Calculated properties

Calculations on magnesium difluoride in I4/m with r²SCAN+rVV10 yield a unit cell volume (Z = 8) of 317.8 Å³. Calculations on Zr<sub>3</sub>TiBi<sub>2</sub>Sb<sub>2</sub> (zirconium titanium bismuth antimonide) in P3m1 with r²SCAN+SOC yield a unit cell volume of 199.4 Å³ and a number of formula units Z of 1. With r2SCAN, we obtain for Mg<sub>18</sub>Al<sub>11</sub> intermetallic in Cm a volume of the conventional unit cell of 1158 Å³ and a number of atoms in the cell of 58. Calculations on Ag<sub>3</sub>Ge<sub>2</sub> (silver germanide) in Pmma with r2SCAN yield a volume of the conventional unit cell of 395.0 Å³ and a number of formula units Z of 4. Calculations on La<sub>2</sub>Co<sub>2</sub>NiPtAs<sub>4</sub> in C222 with MACE-MPA-0 (machine-learned potential) yield a cell volume V (20 atoms) of 358.1 Å³. Calculations on Mg<sub>3</sub>ZnO<sub>4</sub> (magnesium zinc oxide) in Pmm2 with vdW-DF-cx yield a unit cell volume of 91.69 Å³ and a number of formula units Z of 1. With WC, we obtain for Ca<sub>2</sub>Mg<sub>3</sub>Pd intermetallic in R-3m a volume of the unit cell (hexagonal axes) of 432.2 Å³ and a number of atoms in the cell of 18. With PBEsol, we obtain for Ni<sub>6</sub>Ga<sub>4</sub>AlSi (nickel gallium aluminum silicide) in I4/mmm a cell volume (24 atoms) of 279.2 Å³.